Simulation summary

r2SCAN+rVV10 run on Hf3N2Cl2 in No. 160 finished: magnetic moment = 0.00 μB/formula unit
HSE run on BeMn3Te4 in Cm finished: magnetic moment = 0.00 μB/formula unit